Task: estimate the a learned potential, on a structure that the potential relaxed and DFT didn't result for Tl2NiWS4 [C2].
Answer: volume by a learned potential, on a structure that it relaxed and DFT didn't 23.02 Å³ per atom, formation energy by a learned potential, on a structure that it relaxed and DFT didn't -0.493 eV per atom and energy above rivals by a learned potential, on a structure that it relaxed and DFT didn't 91 meV per atom

Q: What does a learned potential, on a structure that the potential relaxed and DFT didn't give for hexagonal LiHfIr2Sn2 intermetallic [No. 194]?
A: The volume by a learned potential, on a structure that it relaxed and DFT didn't is 17.44 Å³ per atom, the formation energy by a learned potential, on a structure that it relaxed and DFT didn't is -0.567 eV per atom and the energy above rivals by a learned potential, on a structure that it relaxed and DFT didn't is 98 meV per atom.